{"formula": "VO2(M1)", "xc": "r²SCAN+U+rVV10 fit to orders, mean field", "MFA Curie temperature from a fit to different magnetic orderings [K]": 107}
{"formula": "Fe1 Mo1 O3", "sg": "Pnma", "case": "transition: Curie", "xc": "r²SCAN+U fit to orders", "MFA Curie temperature from a fit to different magnetic orderings [K]": 329}